First-principles data

Calculations on a neutral Se monovacancy (next to 2 Nb and 1 Pd) in PdNb2S2Se4 (space group C2/m, #12) (27-atom supercell, referenced to the pure elements) with rVV10 yield a formation energy E_f of 2.22 eV.

Calculations on monostrontium ruthenate (space group Cmmm, #65) with r2SCAN yield a ρλ product along the least favorable axis of 156 ×10⁻¹⁶ Ω m².